{"formula": "In3GaAl3P7", "sg": "R3m", "xc": "PET-MAD-S 1.6 (machine-learned potential)", "unit cell volume (hexagonal axes, 42 atoms) [Å³]": 951.2}
{"formula": "Fe2Co2N", "sg": "P4/mmm", "xc": "GGA-PBE", "unit cell volume (5 atoms) [Å³]": 52.73, "volume per atom [Å³]": 10.55}
{"formula": "hexagonal Zr2FeN", "sg": "P6_3/mmc", "xc": "GGA-PBEsol", "cell volume (Z = 2) [Å³]": 114.4}
{"formula": "AgInTe2 chalcopyrite", "xc": "PET-OMAD-S (machine-learned potential)", "unit cell volume (Z = 4) [Å³]": 530.6}
{"formula": "rhombohedral InO", "sg": "R-3m", "xc": "GGA-PBEsol", "volume of the unit cell (hexagonal axes) [Å³]": 183.1, "number of formula units Z": 6}
{"formula": "tetragonal AgCuCdSiTe4", "sg": "I-4", "xc": "GGA-PBEsol", "unit cell volume (16 atoms) [Å³]": 461.0}
{"formula": "rhombohedral AlGaO3", "sg": "R-3", "xc": "DFT-LDA", "unit-cell volume (hexagonal axes) [Å³]": 268.6, "number of formula units Z": 6}
{"formula": "Ti12AlSn3", "sg": "Pmmm", "xc": "r²SCAN", "volume of the unit cell [Å³]": 287.2, "number of formula units Z": 1}
{"formula": "tetragonal ReIr2B2", "sg": "I4/mmm", "xc": "DFT-LDA", "unit cell volume [Å³]": 109.7, "number of atoms in the cell": 10}
{"formula": "LiNbO3-type ZnGeO3", "xc": "mBEEF", "unit cell volume (hexagonal axes) [Å³]": 287.3, "number of atoms in the cell": 30, "volume per atom [Å³]": 9.576}
{"formula": "hawleyite (CdS)", "xc": "r²SCAN", "unit cell volume [Å³]": 203.1, "number of formula units Z": 4}
{"formula": "monoclinic PdP4", "sg": "P2_1/c", "xc": "r²SCAN", "unit cell volume (Z = 2) [Å³]": 169.9}